* Sr2CaNSb [Imma]: SevenNet-0+D3(BJ) (machine-learned potential) formation energy -1.06 eV per atom
* Tl6NpCl12 (thallium neptunium chloride) [P-1]: r2SCAN+U magnetic moment 0.00 μB per atom